{"formula": "Y5Pd2Cd", "sg": "I4/mcm", "xc": "r2SCAN", "bulk modulus [GPa]": 60}
{"formula": "Sc1 Se2 Te2 Y1", "sg": "No. 14", "xc": "r2SCAN", "bulk modulus [GPa]": 38}
{"formula": "KNaCu2Te2", "sg": "P-3m1", "xc": "MACE-MPA-0 (machine-learned potential)", "bulk modulus [GPa]": 29}
{"formula": "Ba2 Hf1 O6 Ta1", "sg": "No. 123", "xc": "PBEsol", "bulk modulus [GPa]": 184}